Formula, Space group, Case, Method, Remark, Result
BaMg2As2, Fddd, -, r2SCAN+rVV10, -, effective mass of holes in the a direction 0.38 m0; effective mass of holes in the c direction 0.45 m0; hole effective mass along the b axis 3.0 m0
Y₅Cu₂Sn, "I4/mcm, tetragonal", -, DFT (r2SCAN), -, DOS at EF 0.90 per eV per atom
CoInSi, P21/m, -, DFT (r2SCAN), -, E_f -0.13 eV per atom
Tl₂ScPaTe₄, "P2/m, monoclinic", -, r2SCAN+rVV10, -, DOS at EF 0.33 per eV per atom
RhIrZn₆, "Pmm2, orthorhombic", -, DFT (r2SCAN), -, mean Bader charge on rhodium atoms -0.76 e; mean Bader charge on iridium atoms -1.12 e; mean Bader charge on zinc atoms 0.31 e
GaAlB₂N₄, "Amm2, orthorhombic", -1.5% biaxial strain parallel to (001), PET-OMat-S (machine-learned potential), -, softest optical mode frequency at q = 0 (negative if unstable) 187.5 1/cm
SrPt₃Si₂, "P6₃/mmc, hexagonal", "neutral Si-on-Pt antisite defect (12-fold site), relative to the pure elements, supercell of 36 atoms", DFT-PBEsol, doubtful, defect formation energy 1.09 eV
Ta₃W₄Cr, "P4/mmm, tetragonal", -, DFT (r2SCAN), -, total DOS at the Fermi energy calculated with SOC 0.45 per eV per atom; E_coh (SOC) 7.06 eV per atom
Y2PtGa3, Cm, -, DFT (r2SCAN), -, rigidity modulus 53.0 GPa; Young's modulus E 135 GPa; Poisson ratio (ν) 0.27; mass density 8.12 g/cm³; B 97.5 GPa; AU 0.31
SrSnSb, "Cmcm, orthorhombic", -, r2SCAN+rVV10, -, intraband plasma frequency 3.42 eV; Fermi-surface rms average of vF 4.87 ×10⁵ m/s; ρ0 × λ 24.8 ×10⁻¹⁶ Ω m²; smallest principal plasma frequency 2.66 eV; maximum plasma frequency 4.34 eV; ρλ product along the best axis 19.4 ×10⁻¹⁶ Ω m²
Mn₃Rh₃Pt₂, "Cmmm, orthorhombic", -, DFT (r2SCAN), -, magnetization M 0.00 Bohr magnetons per atom
Nd₅Si₃C, "P6₃/mcm, hexagonal", -, DFT (r2SCAN), -, DOS at EF 0.93 per eV per atom
LaFe₁₂, "I4/mmm, tetragonal", -, DFT (r2SCAN), -, average Bader volume per La atom 19.8 Å3; average Bader volume per Fe atom 13.2 Å3
NiPt2Cu, P4/mmm, -, DFT (r2SCAN), -, intraband plasma frequency 6.26 eV; Fermi-surface rms average of vF 5.41 ×10⁵ m/s; ρ0 × λ 7.76 ×10⁻¹⁶ Ω m²; smallest principal plasma frequency 5.94 eV; maximum plasma frequency 6.41 eV; ρλ product along the best axis 7.46 ×10⁻¹⁶ Ω m²
CdHgZn₂S₄, "Cm, monoclinic", under 6 GPa pressure, hybrid DFT (HSE06), -, softest optical mode frequency at q = 0 (negative if unstable) 21.99 1/cm
Ba₃In₂O₆, "I4/mmm, tetragonal", temperature: 300, Boltzmann equation in the hybrid HSE06, -, average lattice thermal conductivity at 300 K from the Boltzmann transport equation (HSE06) 1.82 W/(m K); LTC in the most thermally resistive direction at 300 K from the phonon Boltzmann equation at the HSE06 level 1.48 W/(m K); max-to-min anisotropy ratio of the phonon thermal conductivity at 300 K from HSE06 BTE calculations 1.35; average fractional linewidth Γ/ω at T = 300 K from the HSE06 phonon BTE 7.01 %; coherence (tunnelling) conductivity normalised to total κL at 300 K (HSE06 + BTE) 21.98 %